1. LiScN2Cl2 [P21/c]: PET-MAD-S 1.6 (machine-learned potential) conventional cell volume 244.6 Å³, number of formula units Z 2
2. BaNiF4 [Cmc2_1, orthorhombic]: PBEsol conventional cell volume 341.3 Å³, number of formula units Z 4, volume per atom 14.22 Å³
3. MgCdHg2Se4 [I-42m, tetragonal]: SOGGA11 conventional cell volume 499.3 Å³, number of atoms in the cell 16, volume per atom 31.21 Å³
4. TiO2 [P3_121, trigonal]: MACE-MPA-0 (machine-learned potential) conventional cell volume (Z = 3) 177.5 Å³, volume per atom 19.72 Å³
5. Cd3HgSe4 [P3m1, trigonal]: PET-OMAD-S (machine-learned potential) conventional cell volume 226.5 Å³, number of formula units Z 1
6. Tl2GeF6 [Fm-3m, cubic]: r2SCAN conventional cell volume 619.2 Å³, number of atoms in the cell 36
7. Zr3Co8Cu [R3m, rhombohedral]: r2SCAN conventional cell volume (hexagonal axes) 481.0 Å³, number of formula units Z 3
8. Fe5Co2Ni5 [C2/m, monoclinic]: MACE-MPA-0 (machine-learned potential) conventional cell volume 274.2 Å³, number of atoms in the cell 24, volume per atom 11.42 Å³
9. ScGaAlN3 [P3m1]: r2SCAN conventional cell volume (Z = 1) 72.31 Å³
10. Cs2NaLuI6 [Fm-3m, cubic]: PET-MAD-S 1.6+D3(BJ) (machine-learned potential) conventional cell volume (Z = 4) 1733 Å³
11. YCoW2O8 [P-1, triclinic]: r2SCAN+U conventional cell volume (Z = 2) 279.6 Å³
12. RbFeMo2O8 [P-3, trigonal]: r2SCAN+U conventional cell volume (12 atoms) 206.0 Å³
13. Ti3In5 [Cmmm]: r2SCAN conventional cell volume 319.0 Å³, number of formula units Z 2
14. Na2RuO3 [C2/m, monoclinic]: PBE conventional cell volume 277.4 Å³, number of formula units Z 4
15. SnVBr4 [P2/m, monoclinic]: r2SCAN+U+rVV10 conventional cell volume 178.1 Å³, number of formula units Z 1
16. CsCl-type ScRh: r2SCAN conventional cell volume 33.08 Å³, number of formula units Z 1